Within DD-r2SCANH with spin-orbit coupling, BeLi2SbH (R3m, No. 160) is found to have a computed band gap of 2.22 eV.

Within DFT-PBEsol, MoSrS4 (I4_1/a, No. 88) is found to have a Debye temperature ΘD from the average sound velocity of 199.3 K.

CoCaSi3 (Cmmm, No. 65) was studied in DFT-r2SCAN, where its density equals 3.66 g/cm^3, its ΔE vs. competing phases equals 96 meV/atom, its cohesive energy per atom equals 4.55 eV per atom and its DOS(EF) equals 0.50 per eV per atom.

Within DFT-HSE06, AuNaTe4 (P2/c, No. 13) is found to have a computed min. direct gap of 1.19 eV.